G0W0@PBEsol gives In3 Te2 [#166] (start: PBEsol) an electron lifetime at 2 eV (G0W0 on PBEsol) of 10.1 fs, an electron IMFP at 2 eV from PBEsol-based G0W0 of 8.9 nm, an inelastic lifetime τ of 2 eV holes from PBEsol-based G0W0 of 6.9 fs, a hole IMFP at 2 eV from PBEsol-based G0W0 of 4.0 nm and an electron IMFP at 5 eV from PBEsol-based G0W0 of 2.0 nm.